Calculated properties

[PET-OMat-S (machine-learned potential)] Os3Si (space group Fm-3m): unit cell volume (16 atoms) = 227.2 Å³
[MS-PBEl] Rb2In2PbSn (space group P4mm): cell volume V (Z = 1) = 229.0 Å³, volume per atom = 38.16 Å³
[PBEsol] CaBi3 (space group Pm-3m): unit-cell volume = 118.9 Å³, number of formula units Z = 1
[PBEsol] Pb4Sn2S2TeSe3 (space group Cm): cell volume = 660.3 Å³, number of formula units Z = 2, volume per atom = 27.51 Å³